{"formula": "21R-SiC", "sg": "R3m", "case": "B on Si's site, site 3a at 0 0 0.24, in the growth that favours it most", "xc": "r2SCAN with HSE06 band edges", "remark": "further charges may be stable", "E_form at the VBM (q = -1) [eV]": 2.98}
{"formula": "GdZnSi", "sg": "P-6m2", "xc": "MACE-MPA-0 (machine-learned potential)", "B0 [GPa]": 87}
{"formula": "Ca2Ge2Ni", "sg": "#12", "xc": "r2SCAN meta-GGA", "electron occupation of the 3d subshell per nickel atom": 8.9, "DOS-weighted average of E − EF over occupied Ni 3d states [eV]": -1.80, "electron occupation of the 4s subshell per germanium atom": 1.6, "DOS-weighted average of E − EF over occupied Ge 4s states [eV]": -8.39, "electron occupation of the 4p subshell per germanium atom": 3.6, "DOS-weighted average of E − EF over occupied Ge 4p states [eV]": -2.28}
{"formula": "RbNdO2", "sg": "R-3m", "case": "at 300 K", "xc": "r2SCAN meta-GGA", "median group velocity of heat-carrying phonons along the direction of highest thermal conductivity [km s⁻¹]": 2.0, "median phonon lifetime (heat-carrying modes, κ_max direction) [ps]": 6.7}
{"formula": "half-Heusler LiAlGe(110) on top of SiC(110) (F-43m)", "xc": "r2SCAN+rVV10", "W_sep [J m-2]": 2.41, "shortest distance across the interface [angstrom]": 2.06, "interface dipole barrier [eV]": -0.702}
{"formula": "Nb6TaW3", "sg": "#11", "xc": "r2SCAN meta-GGA", "calculated electronic band gap [eV]": 0.00}
{"formula": "Al2GaP3", "sg": "#9", "case": "neutral vacant aluminum site (VAl), Wyckoff position 4a at (0.5, 0.08, 0.5), Al-rich limit", "xc": "r2SCAN meta-GGA", "unrelaxed defect formation energy [eV]": 5.42, "total moment difference (final − initial) [Bohr magnetons]": 3}
{"formula": "BiS2", "sg": "#12", "case": "p-type carriers", "xc": "HSE06+SOC", "maximum S²σ/τ at 300 K [×10¹⁰ W/(m K² s)]": 21, "maximum S²σ/τ at 600 K [×10¹⁰ W/(m K² s)]": 47, "maximum S²σ/τ at 900 K [×10¹⁰ W/(m K² s)]": 64}
{"formula": "Ca2Ge4Nb3", "sg": "#62", "xc": "r2SCAN meta-GGA", "calculated electronic band gap [eV]": 0.00}
{"formula": "TaNb15", "sg": "Cmmm", "xc": "r2SCAN meta-GGA", "shear modulus G [GPa]": 26.0, "Young's modulus E [GPa]": 74.2, "Poisson's ratio σ": 0.43, "mass per unit volume [g/cc]": 9.07, "bulk modulus B [GPa]": 177, "AU": 3.1}
{"formula": "HfMoN", "sg": "#129", "xc": "Eliashberg theory (on r2SCAN's linear response, with PBEsol's spin-orbit correction)", "linear specific heat coefficient γel (r2SCAN, incl. any SOC correction) [mJ/(mol K²)]": 3.25, "superconducting transition temperature from anisotropic Eliashberg theory in r2SCAN, including any correction for spin-orbit coupling [K]": 0.4, "λ": 0.369, "isotropic Eliashberg Tc (r2SCAN, SOC-corrected where applicable) [K]": 0.2, "London magnetic penetration depth of the defect-free crystal (r2SCAN plus any SOC correction) [nm]": 46, "clean-limit coherence length (r2SCAN, with any SOC correction) [nm]": 2567}
{"formula": "Bi3O4Br", "sg": "P4/mmm", "xc": "DFT (PBEsol)", "εs": 34.1}
{"formula": "AlGaSe3", "case": "ultrathin sheet", "xc": "DFT (PBEsol)", "IP [eV]": 6.16}
{"formula": "AuIn", "sg": "P63/mmc", "xc": "r2SCAN meta-GGA", "width of the hyperbolic frequency range [eV]": 0.00, "average interband ε₂ between 800 and 2500 nm": 30}
{"formula": "GaAs/Al0.375Ga0.625As0.75P0.25 (substrate: GaAs(001))", "xc": "HSE06+SOC", "conduction band offset (Al0.375Ga0.625As0.75P0.25 relative to GaAs) [eV]": 0.281, "valence band offset (GaAs relative to Al0.375Ga0.625As0.75P0.25) [eV]": 0.293, "calculated band gap of GaAs [eV]": 1.304, "calculated band gap of Al0.375Ga0.625As0.75P0.25 [eV]": 1.878}
{"formula": "P6Y5Zr", "sg": "#12", "xc": "r2SCAN meta-GGA", "imaginary part of the interband dielectric function at 3 eV": 10, "imaginary part of the interband dielectric function at 5 eV": 8.2}
{"formula": "Ag2BaF8Ti", "sg": "#10", "xc": "r2SCAN meta-GGA", "shear modulus G [GPa]": 13.2, "Young's modulus E [GPa]": 35.7, "Poisson's ratio σ": 0.35, "mass per unit volume [g/cc]": 4.87, "bulk modulus B [GPa]": 33.6, "AU": 2.9}
{"formula": "C6MoRuSi4", "sg": "#156", "xc": "HISS", "calculated electronic band gap [eV]": 0.00}
{"formula": "As2Ba3S8", "sg": "#164", "case": "ε_biax = +1.5% in the (0001) plane", "xc": "BLYP", "calculated minimum direct energy gap [eV]": 1.259}
{"formula": "rhombohedral RbIO3(11-20) on top of zinc-blende ZnTe(110)", "xc": "r2SCAN+rVV10", "W_sep [J m-2]": 0.51, "shortest distance across the interface [angstrom]": 2.12, "interface dipole barrier [eV]": -1.33}
{"formula": "CaNb2Se6", "sg": "#12", "xc": "MACE-MPA-0 (machine-learned potential)", "remark": "without LO-TO splitting", "highest Γ-point phonon frequency [cm-1]": 257}
{"formula": "LaRhZn11", "sg": "#12", "xc": "r2SCAN meta-GGA", "optical absorption per unit volume of a small spherical particle in water between 400 and 700 nm [μm²/μm³]": 14, "optical absorption per unit volume of a small spherical particle in water between 700 and 1350 nm [μm²/μm³]": 3.9}
{"formula": "F6K4Ni", "sg": "#167", "xc": "HSE06 hybrid DFT", "calculated electronic band gap [eV]": 6.51}
{"formula": "C12H10N2O4S", "sg": "#2", "xc": "r2SCAN+rVV10 shifted to the HSE06 gap", "direct optical absorption onset E_onset at 1 μm⁻¹ [eV]": 3.14, "calculated absorption onset energy minus bandgap [eV]": 0.08, "direct optical absorption onset E_onset at 10 μm⁻¹ [eV]": 3.27, "α_direct at λ = 589 nm [per μm]": 0.00, "ideal PCE at 0.5 μm absorber thickness (direct transitions only) [%]": 3.0}